First-principles data

crystal; space group; functional; energy given off on taking up H2 [eV per molecule]; mass that the first step takes up as H2 [%]
Mo1 Ti2 Tl1; P4/mmm; DFT (r2SCAN); 1.41; 0.89